First-principles data

* TlSrF3 (#221), with the lattice vectors of TlYbF3: DD-PBE0 calculated E_gap 7.0 eV
* K2Re3S6 (#15): HSE calculated E_gap 2.3 eV
* C3BrN (#11): RS-DDH calculated E_gap 6.2 eV
* NbSnS2Se2 (#164), biaxial ε_∥ = -2.4%, (0001) plane: rVV10 calculated E_gap 0.0 eV
* Y7FeBr12 (P-1): HSE calculated E_gap 0.4 eV
* FeGa2Se2S2 (C2): HSE calculated E_gap 2.7 eV
* LaSbS3 (#62): HSE calculated E_gap 1.6 eV
* CaPdMg6 (#123): HSE calculated E_gap 0.0 eV
* Ba2GaAsTe5 (#62): HSE calculated E_gap 1.6 eV
* Sr2ScNbO6 (P21/c): HSE calculated E_gap 4.6 eV
* Hg2Zn3S4Se (#119): PBE0+SOC calculated E_gap 1.9 eV
* Ba3EuBr4F4 (#99): HSE calculated E_gap 3.3 eV